compound, space group, method, saturation magnetic polarisation Js [T], spin polarization at the Fermi level [%]
MnRh6In5, Cmmm, DFT-r2SCAN, 0.29, 15
Na3Pu2F8, Cmmm, r2SCAN+U, 0.70, 100